[DFT (r2SCAN)] orthorhombic intermetallic TiTaCo in Fddd, no. 70: plasma frequency ωp = 2.38 eV, rms electron group velocity at EF = 1.87 ×10⁵ m/s, product of resistivity and mean free path = 17.7 ×10⁻¹⁶ Ω m², minimum plasma frequency = 2.31 eV, largest principal plasma frequency = 2.51 eV, resistivity × MFP along the best axis = 15.6 ×10⁻¹⁶ Ω m²
[hybrid DFT (HSE06)] rhombohedral barium aluminum iridium oxide (Ba2AlIr3O12) in R-3m, no. 166: calculated bandgap energy = 0.71 eV
[hybrid DFT (HSE06)] trigonal potassium lead manganese fluoride (K3PbMn2F9) in P-3m1, no. 164: calculated bandgap energy = 4.54 eV
[GLLB-SC] rhombohedral Ga4TeSe3 in R3m, no. 160: hole eff. mass (directional harmonic avg.) = 0.364 m₀
[DFT (r2SCAN)] Hf2ZrCN2 in I4/mmm: enthalpy of formation = -1.68 eV/atom
[DFT (PBEsol)] CaTi2O4 in Cmcm, Gd substituting for Ti, 1 in 12: density of states N(E) averaged over approximately EF ± 0.4 eV = 0.414 states/eV per atom, degree of spin polarisation around EF = -5.15 %, net spin magnetic moment per cell = 6.44 μB, largest on-site spin moment = 6.668 μB
[DFT (r2SCAN)] Fe5GaAl2 in I4/mmm: bare intraband plasma frequency ħω_p = 4.86 eV, minimum unscreened ħω_p over polarizations = 4.69 eV, lowest plasmon frequency = 18.33 eV, localised surface plasmon Q factor (−ε1/ε2) for 633 nm light = 0.11, solar absorptance αs (opaque) = 40 %, T_lum (film thickness 10 nm) = 28 %
[DFT (r2SCAN)] monoclinic Bi2Si2O7 in C2/m, no. 12: electronic part of the relative permittivity (εel) = 3.97, phonon contribution to the static permittivity = 13.8, refraction index = 1.99, birefringence Δn = 0.144, reflectance in the transparent region below the gap = 0.110, electronic polarizability αe = 18.1 Å³ per formula unit
[DFT (r2SCAN)] orthorhombic barium iridium oxide (Ba2IrO5) in Pnma, no. 62, T/K = 600: κL = 0.99 W/(m·K), lattice contribution to thermal conductivity in the isotopically pure limit = 0.99 W/(m·K), phonon thermal conductivity for a grain size of 100 nm = 0.92 W/(m·K), thermal diffusivity α (lattice only) = 0.38 mm²/s, volumetric heat capacity at constant volume = 2.59 MJ/(m³ K), heat-capacity-weighted phonon–phonon linewidth in per cent of frequency = 7.0
[hybrid DFT (HSE06)] monoclinic hafnium zirconium oxide (Hf2ZrO) in Cc, no. 9: volume per atom = 17.5 Å3/atom
[HSE06 + spin-orbit coupling] tetragonal mercury beryllium sulfide (Hg3BeS4) in I-42m, no. 121: Seebeck coefficient Sa of the undoped material at 900 K = -545 μV/K, undoped c-axis Seebeck coefficient at 900 K = -464 μV/K
[r2SCAN+rVV10] Fm-3m Li2Se(111) on R-3m Bi2Te3(0001): work of separation W_sep = 0.29 J/m^2, shortest nearest-neighbor distance across the interface = 2.91 Å, dipole-induced potential shift at the interface = -0.10 eV